Simulation summary

At the r2SCAN+rVV10 level, monoclinic Sr₃Zn₂Sb₄ (space group C2/m, monoclinic) shows a Fermi-level DOS including spin-orbit effects of 0.10 per eV per atom.

According to r2SCAN, tetragonal Y₂RuIr₃Si₄ (space group P-4m2, tetragonal) has a Fermi-level DOS including spin-orbit effects of 0.41 per eV per atom and a cohesive energy with SOC of 6.29 eV atom⁻¹.

According to r2SCAN+rVV10, tetragonal Th₅GeSb₄ (space group I4/m, tetragonal) has a Fermi-level DOS including spin-orbit effects of 0.66 per eV per atom.

At the r2SCAN level, tetragonal Ni₁₂ZnSn₃ (space group P4/mmm, tetragonal) shows a Fermi-level DOS including spin-orbit effects of 0.64 per eV per atom.